[r2SCAN] Ag2Pd7Sr3 (R-3m): absorption of a small sphere in water (400 to 700 nm) = 20 μm²/μm³, absorption of a small sphere in water (700 to 1350 nm) = 4.6 μm²/μm³